DFT results

Q: What does DFT-HSE06 give for triclinic ZrVMo2N4 [No. 2] (remark: doubtful: it includes the strain energy of another functional's geometry)?
A: The total energy minus that of the P2/m configuration in which 44% of pairs are unlike is -37.01 meV atom⁻¹.